Simulation summary

Crystal; Symmetry; Theory; Result
tetragonal N3W2Zr; I4/mmm, No. 139; GGA-PBEsol; "unit-cell volume 126.3 Å³; number of atoms in the cell 12; volume per atom 10.53 Å³"
trigonal Al3Cu2Ir; P-3m1, No. 164; mBEEF; "unit cell volume 77.85 Å³; number of atoms in the cell 6"
trigonal S2SeTeZn4; P3m1, No. 156; revTPSS; "unit cell volume 179.2 Å³; number of formula units Z 1"
monoclinic Cl6InTl; C2, No. 5; rev-vdW-DF2; unit cell volume (Z = 2) 436.4 Å³
tetragonal Mo5N29Ti25; P4, No. 75; r2SCAN meta-GGA; "volume of the conventional unit cell 570.5 Å³; number of atoms in the cell 59"
Ba2Ag6As5; I4/mmm; r2SCAN meta-GGA; "unit-cell volume 591.0 Å³; number of atoms in the cell 26"
Fe2CoPd2Ni3; C2/m; SevenNet-0 (machine-learned potential); "volume of the unit cell (16 atoms) 194.3 Å³; volume per atom 12.15 Å³"
tetragonal NbO8Ti2Y; I-4, No. 82; MACE-MPA-0 (machine-learned potential); cell volume (24 atoms) 274.5 Å³